Crystal, Space group, Theory, Remark, Result
rhombohedral antimony, R-3m, r2SCAN+D4, -, "unit cell volume (hexagonal axes, 6 atoms) 184.9 Å³"
intermetallic TiIr₅Ga₄, P4/mmm, r²SCAN, -, unit cell volume (10 atoms) 141.2 Å³; volume per atom 14.12 Å³
TlFe(BO₃)₂, R-3, r2SCAN+U, -, unit cell volume (hexagonal axes) 306.3 Å³; number of atoms in the cell 30
copper silver gallium silicide (Cu₂Ag₄GaSi), R-3m, PBE, -, "unit cell volume (hexagonal axes, 24 atoms) 377.7 Å³"
B1 sodium bromide, -, r2SCAN+rVV10, -, unit cell volume 205.0 Å³; number of atoms in the cell 8
indium hafnium zirconium nitride (InHf₂Zr₃N₄), C2/m, r²SCAN, -, unit cell volume 291.0 Å³; number of atoms in the cell 20
KFe(CO₃)₂, R-3, r²SCAN, -, "unit cell volume (hexagonal axes, 30 atoms) 365.1 Å³"
Ba2Ca2Au4BiSb3, Cm, PET-MAD-S 1.6 (machine-learned potential), -, unit cell volume (Z = 2) 687.7 Å³
gamma-cesium lead iodide, -, PBEsol, -, unit cell volume 876.2 Å³; number of formula units Z 4
intermetallic VFe₂, I4/mmm, TM, doubtful, unit cell volume 70.30 Å³; number of formula units Z 2
BiGaS₂Te, Imm2, PBEsol, -, unit cell volume 614.9 Å³; number of formula units Z 4; volume per atom 30.74 Å³
intermetallic RuRh₂Co₃, P3m1, PBE, -, unit cell volume 75.74 Å³; number of formula units Z 1
potassium barium silver telluride (KBa₆Ag₃Te₁₄), P6₃/mcm, r2SCAN+rVV10, -, unit cell volume 1659 Å³; number of formula units Z 2
Zn2PN3, Cmc21, vdW-DF3-opt2, -, unit cell volume (Z = 4) 253.0 Å³
MgSO4, Cmcm, r2SCAN+rVV10, -, unit cell volume (Z = 4) 260.2 Å³
Y2ZnIn3, Pmm2, r²SCAN, -, unit cell volume (Z = 1) 143.3 Å³
indium zinc fluoride (In₂ZnF₄), I4/mmm, r²SCAN, -, unit cell volume 234.8 Å³; number of atoms in the cell 14
intermetallic Ag₃AuIn₈, I4₁22, PBEsol, -, unit cell volume 1046 Å³; number of atoms in the cell 48
Tl₂UTe₂Br₂, P-1, r2SCAN+rVV10, -, unit cell volume 506.5 Å³; number of formula units Z 2; volume per atom 36.18 Å³
calcium indium titanium oxide (CaIn₂TiO₆), Ibca, r²SCAN, -, unit cell volume 1013 Å³; number of formula units Z 8
Ga2Sc3N5, C2/m, PET-OMat-S (machine-learned potential), -, unit cell volume 218.8 Å³; number of atoms in the cell 20
ZnScGaSe2STe, P1, PBEsol, -, unit cell volume (Z = 1) 184.5 Å³; volume per atom 26.36 Å³
cadmium magnesium sulfide (CdMg₃S₄), Pmm2, AM05, -, unit cell volume 189.8 Å³; number of formula units Z 1
ZnCN₂ (zinc cyanamide), R-3m, LDA, -, unit cell volume (hexagonal axes) 122.2 Å³; number of atoms in the cell 12
NiP₂ (nickel diphosphide), P2₁/c, r²SCAN, -, unit cell volume 167.5 Å³; number of formula units Z 4
zinc blende tantalum carbide, -, PBEsol, -, unit cell volume 110.2 Å³; number of atoms in the cell 8; volume per atom 13.78 Å³
mercury nickel fluoride (Hg₃NiF₈), Cmcm, PBE+U, -, unit cell volume (Z = 4) 756.0 Å³
tin antimonide (Sn₃Sb), Pmmm, PBEsol, -, unit cell volume (Z = 1) 112.2 Å³
BaCdAsF, P4/nmm, MACE-MPA-0 (machine-learned potential), -, unit cell volume (8 atoms) 197.0 Å³
strontium copper germanide (Sr₃Cu₂Ge₃), Cmcm, r²SCAN, -, unit cell volume (32 atoms) 785.0 Å³
MoPt4, Immm, r²SCAN, -, unit cell volume (Z = 2) 152.1 Å³
SrNbNO2, Ima2, PBEsol, -, unit cell volume 259.5 Å³; number of atoms in the cell 20; volume per atom 12.98 Å³